Computed values

Formula, Symmetry, Case, Theory, Remark, Result, experiment
Y3AsO7, Cmcm, -, r2SCAN+SOC, -, r2SCAN band gap with spin-orbit coupling 3.51 eV, -
WZn2CaN4, Pmn21, at 300 K, r2SCAN, -, lattice thermal conductivity along the a axis 13 W/mK; lattice thermal conductivity along [010] 7.8 W/mK; κL along c 10 W/mK, -
Ru3Ta, I4/mmm, -, r2SCAN, -, G-modulus 138 GPa; Young's modulus (Y) 358 GPa; negative ratio of transverse to axial strain 0.30; density 13.8 g/cc; hydrostatic bulk modulus 295 GPa; A^U 0.73, -
AuAgC4S4O12F12, C2/c, -, r2SCAN+rVV10, -, theoretical energy gap 0.74 eV, -
Bi4SnPo7, P-3m1, (0001) slab, r2SCAN+rVV10, -, specific surface energy 0.20 J/m², -
film of R-3m Bi2GeTe4(0001) on P21/c As2S3(010), -, -, r2SCAN+rVV10, -, work per unit area to separate the interface into two free surfaces 0.26 J/m²; closest atomic contact across the interface 3.38 angstrom; interface dipole -0.10 eV, -
ZrMgN2, R-3m, holes, r2SCAN+SOC, -, Seebeck coefficient α for a doping density of 1e+18/cm³ at 900 K 768 μV/K; Seebeck coefficient α for a doping density of 1e+19/cm³ at 900 K 574 μV/K; Seebeck coefficient α for a doping density of 1e+20/cm³ at 900 K 376 μV/K; Seebeck coefficient α for a doping density of 1e+21/cm³ at 900 K 188 μV/K, -
amorphous Al0.8Sc0.2O1.5 on GaN, -, -, r2SCAN with hybrid band edges, a learned potential made the glass; this method failed a lab check: barrier for electrons, conduction-band offset (Al0.8Sc0.2O1.5 minus GaN) 2.713 eV, -
AcZnCsF6, Imma, -, r2SCAN, -, me* 0.49 m₀, -
Fe4NiPt, Pmmm, -, r2SCAN, -, DOS at the Fermi level 0.57 per eV per atom, -
NiSe2, Pbca, -, rVV10, -, formation energy per atom -0.21 eV per atom, NiSe2 (Pa-3): formation enthalpy -108.78 kJ/mol
K2Cs2TeO5, P42/mnm, -, r2SCAN, -, distance between the nearest tellurium and oxygen atoms 1.87 angstrom; distance between the nearest potassium and oxygen atoms 2.69 angstrom; distance between the nearest cesium and oxygen atoms 2.89 angstrom, -